Calculated properties

Q: What does r2SCAN meta-GGA give for CoNi3Cu2 [P-3m1]?
A: The field gradient Vzz (Co) is 0.26 ×10²¹ V/m², the field gradient's asymmetry (Co) is 0.00, the quadrupole coupling size (Co) is 2.66 MHz, the highest NQR line (Co) is 0.571 MHz, the field gradient Vzz (Ni) is -1.72 ×10²¹ V/m² and the field gradient's asymmetry (Ni) is 0.56.